DFT results

- rhombohedral RbSmO$_{2}$ (#166): r2SCAN meta-GGA mean Bader charge (Rb) 0.80 e, mean Bader charge (Sm) 2.11 e, mean Bader charge (O) -1.46 e
- monoclinic Rb$_{2}$PaI$_{4}$Br$_{2}$ (#12): r2SCAN+rVV10 mean Bader charge (Rb) 0.86 e, mean Bader charge (Pa) 2.16 e, mean Bader charge (I) -0.64 e, mean Bader charge (Br) -0.67 e
- tetragonal LaNiRhGaSb (#129): r2SCAN meta-GGA mean Bader charge (La) 1.53 e, mean Bader charge (Ni) -0.68 e, mean Bader charge (Rh) -0.60 e, mean Bader charge (Ga) -0.13 e, mean Bader charge (Sb) -0.12 e
- orthorhombic LiAgCaCl$_{4}$ (#74): r2SCAN meta-GGA mean Bader charge (Li) 0.92 e, mean Bader charge (Ag) 0.60 e, mean Bader charge (Ca) 1.60 e, mean Bader charge (Cl) -0.78 e
- rhombohedral Cd$_{4}$SeF$_{6}$ (#166): r2SCAN meta-GGA mean Bader charge (Cd) 1.38 e, mean Bader charge (Se) -0.88 e, mean Bader charge (F) -0.77 e
- orthorhombic Zr$_{3}$AlN (#63): r2SCAN meta-GGA mean Bader charge (Zr) 1.17 e, mean Bader charge (Al) -1.55 e, mean Bader charge (N) -1.96 e
- tetragonal Ba$_{3}$Mn$_{2}$S$_{7}$ (#139): r2SCAN meta-GGA mean Bader charge (Ba) 1.50 e, mean Bader charge (Mn) 1.33 e, mean Bader charge (S) -1.02 e
- tetragonal Au$_{5}$Zn$_{4}$In (#123): r2SCAN meta-GGA mean Bader charge (Au) -0.63 e, mean Bader charge (Zn) 0.63 e, mean Bader charge (In) 0.62 e
- trigonal NaPbInCl$_{6}$ (#163): r2SCAN+rVV10 mean Bader charge (Na) 0.88 e, mean Bader charge (Pb) 1.39 e, mean Bader charge (In) 1.76 e, mean Bader charge (Cl) -0.67 e
- K2TlGaI4 (P2/m): r2SCAN+rVV10 mean Bader charge (K) 0.82 e, mean Bader charge (Tl) 0.59 e, mean Bader charge (Ga) 0.59 e, mean Bader charge (I) -0.70 e
- hexagonal LaY$_{2}$Ga$_{6}$ (#191): r2SCAN meta-GGA mean Bader charge (La) 1.43 e, mean Bader charge (Y) 1.66 e, mean Bader charge (Ga) -0.79 e
- CsMgPO4 (Pnma): r2SCAN meta-GGA mean Bader charge (Cs) 0.90 e, mean Bader charge (Mg) 1.77 e, mean Bader charge (P) 3.90 e, mean Bader charge (O) -1.64 e